Calculated properties

IrPd3Al4 (P4/mmm) by r²SCAN => Ir 5d projected DOS at the Fermi level (states/eV per Ir atom) 0.27, Pd 4d projected DOS at the Fermi level (states/eV per Pd atom) 0.20, Al 3p projected DOS at the Fermi level (states/eV per Al atom) 0.24
InPdU (#189) by r²SCAN => U 6d projected DOS at the Fermi level (states/eV per U atom) 0.42, U 5f projected DOS at the Fermi level (states/eV per U atom) 1.16, Pd 4d projected DOS at the Fermi level (states/eV per Pd atom) 0.13, In 5s projected DOS at the Fermi level (states/eV per In atom) 0.025, In 5p projected DOS at the Fermi level (states/eV per In atom) 0.35
Fe4Y3SrO12 (#6) by r2SCAN+U => Sr 4d projected DOS at the Fermi level (states/eV per Sr atom) 0.009, Y 4d projected DOS at the Fermi level (states/eV per Y atom) 0.013, Fe 3d projected DOS at the Fermi level (states/eV per Fe atom) 0.19, O 2p projected DOS at the Fermi level (states/eV per O atom) 0.16
WV3Zr2 (#166) by r²SCAN => Zr 4d projected DOS at the Fermi level (states/eV per Zr atom) 1.14, V 3d projected DOS at the Fermi level (states/eV per V atom) 1.38, W 5d projected DOS at the Fermi level (states/eV per W atom) 0.37
Zn15Rh2Ca2 (#166) by r²SCAN => Ca 3d projected DOS at the Fermi level (states/eV per Ca atom) 0.55, Rh 4d projected DOS at the Fermi level (states/eV per Rh atom) 0.79, Zn 3d projected DOS at the Fermi level (states/eV per Zn atom) 0.009
GaCu3Se4 (#121) by r²SCAN => Cu 3d projected DOS at the Fermi level (states/eV per Cu atom) 0.70, Ga 4s projected DOS at the Fermi level (states/eV per Ga atom) 0.015, Ga 4p projected DOS at the Fermi level (states/eV per Ga atom) 0.065, Se 4p projected DOS at the Fermi level (states/eV per Se atom) 0.81
NiNb2Te6 (#12) by r2SCAN+rVV10 => Ni 3d projected DOS at the Fermi level (states/eV per Ni atom) 0.24, Nb 4d projected DOS at the Fermi level (states/eV per Nb atom) 0.50, Te 5s projected DOS at the Fermi level (states/eV per Te atom) 0.006, Te 5p projected DOS at the Fermi level (states/eV per Te atom) 0.16
Hf2PdPt5 (Pbam) by r²SCAN => Hf 5d projected DOS at the Fermi level (states/eV per Hf atom) 0.033, Pd 4d projected DOS at the Fermi level (states/eV per Pd atom) 0.021, Pt 5d projected DOS at the Fermi level (states/eV per Pt atom) 0.021
Y3Mg3Ir2Ag (P-62m) by r²SCAN => Y 4d projected DOS at the Fermi level (states/eV per Y atom) 0.95, Ir 5d projected DOS at the Fermi level (states/eV per Ir atom) 0.34, Ag 4d projected DOS at the Fermi level (states/eV per Ag atom) 0.037
Al4Pt3PdLa2 (#115) by r²SCAN => La 5d projected DOS at the Fermi level (states/eV per La atom) 1.03, La 4f projected DOS at the Fermi level (states/eV per La atom) 0.11, Pd 4d projected DOS at the Fermi level (states/eV per Pd atom) 0.28, Pt 5d projected DOS at the Fermi level (states/eV per Pt atom) 0.29, Al 3p projected DOS at the Fermi level (states/eV per Al atom) 0.70
Zn7Ir5Ca (#44) by r²SCAN => Ca 3d projected DOS at the Fermi level (states/eV per Ca atom) 0.33, Ir 5d projected DOS at the Fermi level (states/eV per Ir atom) 0.86, Zn 3d projected DOS at the Fermi level (states/eV per Zn atom) 0.020
Ga2Pt4Nb3 (#12) by r²SCAN => Nb 4d projected DOS at the Fermi level (states/eV per Nb atom) 0.57, Pt 5d projected DOS at the Fermi level (states/eV per Pt atom) 0.16, Ga 4s projected DOS at the Fermi level (states/eV per Ga atom) 0.013, Ga 4p projected DOS at the Fermi level (states/eV per Ga atom) 0.12
CoFe2Cr (#123) by r²SCAN => Cr 3d projected DOS at the Fermi level (states/eV per Cr atom) 0.38, Fe 3d projected DOS at the Fermi level (states/eV per Fe atom) 0.66, Co 3d projected DOS at the Fermi level (states/eV per Co atom) 0.60
GaSr2Ge (#38) by r²SCAN => Sr 4d projected DOS at the Fermi level (states/eV per Sr atom) 0.31, Ga 4s projected DOS at the Fermi level (states/eV per Ga atom) 0.009, Ga 4p projected DOS at the Fermi level (states/eV per Ga atom) 0.49, Ge 4s projected DOS at the Fermi level (states/eV per Ge atom) 0.002, Ge 4p projected DOS at the Fermi level (states/eV per Ge atom) 0.17
Zn3Mg9Sr (#12) by r²SCAN => Sr 4d projected DOS at the Fermi level (states/eV per Sr atom) 1.04, Zn 3d projected DOS at the Fermi level (states/eV per Zn atom) 0.005
PdMg2Ca (#63) by r²SCAN => Ca 3d projected DOS at the Fermi level (states/eV per Ca atom) 0.61, Pd 4d projected DOS at the Fermi level (states/eV per Pd atom) 0.11
NbZrSi (#129) by r²SCAN => Zr 4d projected DOS at the Fermi level (states/eV per Zr atom) 0.55, Nb 4d projected DOS at the Fermi level (states/eV per Nb atom) 0.52, Si 3p projected DOS at the Fermi level (states/eV per Si atom) 0.095
Ag8Te2S (C2/m) by r²SCAN => Ag 4d projected DOS at the Fermi level (states/eV per Ag atom) 0.055, Te 5s projected DOS at the Fermi level (states/eV per Te atom) 0.020, Te 5p projected DOS at the Fermi level (states/eV per Te atom) 0.41, S 3p projected DOS at the Fermi level (states/eV per S atom) 0.49
Au3SrGe3 (#11) by r²SCAN => Sr 4d projected DOS at the Fermi level (states/eV per Sr atom) 0.24, Au 5d projected DOS at the Fermi level (states/eV per Au atom) 0.086, Ge 4s projected DOS at the Fermi level (states/eV per Ge atom) 0.042, Ge 4p projected DOS at the Fermi level (states/eV per Ge atom) 0.41
MnCrSe4 (P2/m) by r2SCAN+rVV10 => Mn 3d projected DOS at the Fermi level (states/eV per Mn atom) 0.090, Cr 3d projected DOS at the Fermi level (states/eV per Cr atom) 0.33, Se 4p projected DOS at the Fermi level (states/eV per Se atom) 0.37
La2SbO2 (#139) by r²SCAN => La 5d projected DOS at the Fermi level (states/eV per La atom) 0.062, La 4f projected DOS at the Fermi level (states/eV per La atom) 0.019, Sb 5s projected DOS at the Fermi level (states/eV per Sb atom) 0.013, Sb 5p projected DOS at the Fermi level (states/eV per Sb atom) 0.61, O 2p projected DOS at the Fermi level (states/eV per O atom) 0.013
Nb2Ta8Zr (#12) by r²SCAN => Zr 4d projected DOS at the Fermi level (states/eV per Zr atom) 1.35, Ta 5d projected DOS at the Fermi level (states/eV per Ta atom) 1.17, Nb 4d projected DOS at the Fermi level (states/eV per Nb atom) 1.16
ZrPd6Te (P4/mmm) by r²SCAN => Zr 4d projected DOS at the Fermi level (states/eV per Zr atom) 0.53, Pd 4d projected DOS at the Fermi level (states/eV per Pd atom) 0.34, Te 5s projected DOS at the Fermi level (states/eV per Te atom) 0.027, Te 5p projected DOS at the Fermi level (states/eV per Te atom) 1.09
SnCo2Y2GeC (#8) by r²SCAN => C 2p projected DOS at the Fermi level (states/eV per C atom) 0.17
TaNiAu (Imm2) by r²SCAN => Ta 5d projected DOS at the Fermi level (states/eV per Ta atom) 0.87, Ni 3d projected DOS at the Fermi level (states/eV per Ni atom) 0.41, Au 5d projected DOS at the Fermi level (states/eV per Au atom) 0.086
Ca5LaPd6 (Cmmm) by r²SCAN => Ca 3d projected DOS at the Fermi level (states/eV per Ca atom) 0.19, La 5d projected DOS at the Fermi level (states/eV per La atom) 0.45, La 4f projected DOS at the Fermi level (states/eV per La atom) 0.034, Pd 4d projected DOS at the Fermi level (states/eV per Pd atom) 0.078
Zn12Lu (#139) by r²SCAN => Lu 5d projected DOS at the Fermi level (states/eV per Lu atom) 0.54, Lu 4f projected DOS at the Fermi level (states/eV per Lu atom) 0.001, Zn 3d projected DOS at the Fermi level (states/eV per Zn atom) 0.005
Pt5Nb (#65) by r²SCAN => Nb 4d projected DOS at the Fermi level (states/eV per Nb atom) 0.72, Pt 5d projected DOS at the Fermi level (states/eV per Pt atom) 0.65
ZnAuZrSc (#25) by r²SCAN => Sc 3d projected DOS at the Fermi level (states/eV per Sc atom) 0.66, Zr 4d projected DOS at the Fermi level (states/eV per Zr atom) 0.85, Au 5d projected DOS at the Fermi level (states/eV per Au atom) 0.10, Zn 3d projected DOS at the Fermi level (states/eV per Zn atom) 0.010
CaBiNiO(PO4)2 (Pnma) by r2SCAN+U => Ca 3d projected DOS at the Fermi level (states/eV per Ca atom) 0.008, Bi 6s projected DOS at the Fermi level (states/eV per Bi atom) 0.32, Bi 6p projected DOS at the Fermi level (states/eV per Bi atom) 0.072, Ni 3d projected DOS at the Fermi level (states/eV per Ni atom) 0.064, P 3p projected DOS at the Fermi level (states/eV per P atom) 0.007, O 2p projected DOS at the Fermi level (states/eV per O atom) 0.11
AlGa8Mg6 (#148) by r²SCAN => Ga 4s projected DOS at the Fermi level (states/eV per Ga atom) 0.10, Ga 4p projected DOS at the Fermi level (states/eV per Ga atom) 0.47, Al 3p projected DOS at the Fermi level (states/eV per Al atom) 0.41
AlIr4Ti3 (#51) by r²SCAN => Ti 3d projected DOS at the Fermi level (states/eV per Ti atom) 1.01, Ir 5d projected DOS at the Fermi level (states/eV per Ir atom) 0.51, Al 3p projected DOS at the Fermi level (states/eV per Al atom) 0.17